We ran HSE06 with spin-orbit coupling on ordered CdTe0.25Se0.75 in Pmm2 and found that its ΔE_g (smallest vertical gap minus band gap, HSE06 with SOC) is 0.00 eV and its HSE06 energy gap without minus with spin-orbit interaction is 0.15 eV.